Simulation summary

hexagonal CsBrF2 in P63/mmc was studied in PET-MAD-S 1.6 (machine-learned potential), where its volume of the unit cell (8 atoms) equals 247.1 Å³.